Calculated properties

Formula  Symmetry  System  Method  Mean outward relaxation of the nearest neighbours around the defect [Å]  Maximum host-atom displacement [Å]
AuInSn  P6_3mc, No. 186  neutral Sn-site vacancy, simulation box of 24 atoms  r²SCAN  -0.098  0.236
Ba3Al5  P63/mmc  neutral Ba vacancy (14-fold site), 32-atom cell  r²SCAN  -0.084  0.525
BaRh6Ge4  P-6m2, No. 187  neutral Ge-site vacancy (10-fold site), simulation box of 33 atoms  r²SCAN  -0.030  0.235